Formula	Symmetry	Case	Theory	Result
CsErS2	R-3m	absolute temperature 600 K	r²SCAN+rVV10	wavenumber below which vibrational modes carry 50% of the heat current 48 cm⁻¹; wavenumber below which vibrational modes carry 90% of the heat current 109 cm⁻¹
Ru on AlGaSb2(001)	-	-	r2SCAN	specific interfacial energy 1.09 J/m²